BaFe2C2 (space group I4/mmm)
functional: r2SCAN
hyperbolic bandwidth: 0.00 eV
average imaginary part of the interband relative permittivity (800–2500 nm): 24

SrCa2Rh6P6 (space group Immm)
functional: r2SCAN
imaginary part of the interband dielectric function at 0.5 eV: 71
imaginary part of the interband dielectric function at 0.75 eV: 40
imaginary part of the interband dielectric function at 1 eV: 26
imaginary part of the interband dielectric function at 1.25 eV: 20
imaginary part of the interband dielectric function at 1.5 eV: 16
imaginary part of the interband dielectric function at 2 eV: 13

open-framework silicon (Si24)
functional: HSE06 + spin-orbit coupling
S (undoped, τ ∝ 1/DOS, 600 K): 513 μV/K
S (undoped, τ ∝ 1/DOS, 900 K): 319 μV/K

boron nitride (BN) (space group P-6m2), uniaxially strained by +0.5% along [0001]
functional: vdW-DF-cx
lowest zone-center optical phonon frequency (negative if imaginary): 63.24 cm^-1

Ca3SbP (space group Cmcm)
functional: r2SCAN+rVV10 shifted to the HSE06 gap
zero-frequency electronic refractive index: 2.84
electronic contribution to the dielectric constant: 8.07
589 nm refractive index: 3.34
optical birefringence (λ → ∞): 0.126
double refraction for 589 nm light: 0.392
direct-transition absorption onset at α = 1 × 10⁴ cm⁻¹: 1.39 eV

hcp Ho (space group P63/mmc)
functional: HSEsol
remark: 4f moments left out
m_spin(Ho): 0.36 Bohr magnetons
observed: ordered moment = 9.5 μB (hexagonal, for Ho, neutron diffraction)

SrLaSi4N7 (space group P6_3mc)
functional: r2SCAN
strontium electric field gradient (Vzz): 0.52 ×10²¹ V/m²
asymmetry parameter of the electric field gradient at Sr: 0.00
size of the Sr NMR quadrupolar coupling CQ: 3.83 MHz
highest zero-field quadrupole resonance frequency of the Sr nuclei: 0.638 MHz
lanthanum electric field gradient (Vzz): -5.47 ×10²¹ V/m²
asymmetry parameter of the electric field gradient at La: 0.00

tetragonal SrCu2O2(101) deposited on tetragonal CuBSe2(101)
functional: r2SCAN+rVV10 with HSE06 band edges
hole barrier from the film into the substrate: -0.30 eV
electron barrier from the substrate into the film: 0.45 eV

CaBi2O5 (space group Cmcm), electrons as charge carriers
functional: HSE06 + spin-orbit coupling
S (300 K, doping 1e+21 cm⁻³): 0 μV/K

Sr2YAlS5 (space group Cmc21), electrons
functional: r2SCAN + spin-orbit coupling
S (600 K, doping 1e+18 cm⁻³): -526 μV/K
S (600 K, doping 1e+19 cm⁻³): -330 μV/K
S (600 K, doping 1e+20 cm⁻³): -152 μV/K
S (600 K, doping 1e+21 cm⁻³): -34 μV/K

Ba3V4O13 (space group C2/c)
functional: r2SCAN
binding energy per atom relative to free atoms: 6.04 eV/atom

KNaZnS2 (space group C2/c)
functional: r2SCAN+rVV10
average electron effective mass: 0.30 m_e